Compound, Space group, System, Method, Remark, Result
MgMnHfS4, Imma, -, r²SCAN, -, nearest neighbours (Mg–S) 2.42 Å; nearest neighbours (Hf–S) 2.53 Å; nearest neighbours (Mn–S) 2.55 Å
rhombohedral Ta3C2P, "R3m, rhombohedral", (10-14) slab, r²SCAN, -, surface energy 1.9 J/m²
tetragonal Ag2InAlTe4, "I-4, tetragonal", "temperature: 900, bands: hse06, carriers: electrons, doping: 19", r2SCAN's bands fitted to HSE06's (with spin-orbit coupling), -, "band gap of the bands used, in HSE06 with spin-orbit coupling 1.27 eV"
cubic Bi12NbO20, "I23, cubic", -, r²SCAN, -, mean phonon frequency 257 cm-1; Debye temperature of the mean phonon frequency 492 K; widest phonon gap 111 cm-1; zero point energy 47.7 meV/atom; isochoric specific heat at 298 K 0.239 J/(g K)
tetragonal RbLiTeO4, "I-4, tetragonal", -, r2SCAN+D3(BJ)-ATM, doubtful, hole mass (harmonic mean over directions) 3.972 m_e
orthorhombic Sn3Ge3S2Se2Te2, "Pmn2_1, orthorhombic", superlattice with a 2 + 2 repeat, GGA-PBEsol, -, volume 25 Å³ per atom
tetragonal MnRhPt6, "P4/mmm, tetragonal", -, r²SCAN, -, formation energy -0.3 eV per atom
tetragonal La2MgSb4, "P-4m2, tetragonal", -, r2SCAN+rVV10, -, states at Fermi level with spin-orbit coupling 0.21 per eV per atom
Al on a GaP(110) substrate, -, -, r²SCAN, -, interface energy 0.482 J/m²
monoclinic Cu2Ga2SeS3, "C2, monoclinic", at T = 300 K, r²SCAN, -, cubic forces at classical thermal displacements percent of harmonic 21; four phonon percent of heat carrying phonons scattering 12; tunnelling percent of conductivity 1
monoclinic UTi2O6, "C2/m, monoclinic", -, r2SCAN+U shifted to the HSE06 gap, -, refractive index at long wavelengths 2.21; electronic permittivity 4.88; refractive index at 589 nm 2.30; birefringence at long wavelengths 0.041; birefringence at 589 nm 0.065; onset of direct absorption at 1 per μm 2.54 eV
tetragonal Al4NP2Sb, "P-4m2, tetragonal", +0.8% equibiaxial strain in (110), MACE-MPA-0 (machine-learned potential), -, lowest optical phonon at the zone centre (negative if imaginary) 69.78 cm⁻¹